DFT results

Q: What does HSE give for AgAuInBS4 (space group I-4)?
A: The volume of the conventional unit cell is 320.9 Å³, the number of atoms in the cell is 16 and the volume per atom is 20.05 Å³.

Task: estimate the MACE-MPA-0+D3(BJ) (machine-learned potential) result for delafossite AgInO2.
Answer: cell volume V (hexagonal axes) 181.7 Å³ and number of formula units Z 3